TbGdO$_2$Br$_2$ (P4mm, tetragonal); r2SCAN+rVV10; net magnetisation (Tb-4f moments not included): 0.00 μB per formula unit